DFT results

[isotropic Eliashberg theory in r²SCAN] Ti3AlN (Cmcm): isotropic Eliashberg Tc = 0.0 K
[isotropic Eliashberg theory in PBEsol] hexagonal Mg3B5C (P-6m2, hexagonal): isotropic Eliashberg Tc = 2.8 K
[isotropic Eliashberg theory in r²SCAN] monoclinic Ti2Mo2C3 (C2/m, monoclinic), spin-orbit: if heavy: isotropic Eliashberg Tc = 0.2 K